- BaCrF5 (space group C2/c): hybrid DFT (HSE06) calculated Eg^dir 4.99 eV
- CeNiV2O8 (space group P-3m1): r2SCAN+U per-atom electron population of the occupied Ce(5d) states 1.3, band center ε_5d − E_VBM of occupied Ce states -3.47 eV, per-atom electron population of the occupied Ce(4f) states 0.8, band center ε_4f − E_VBM of occupied Ce states -1.93 eV, per-atom electron population of the occupied Ni(3d) states 8.2, band center ε_3d − E_VBM of occupied Ni states -2.74 eV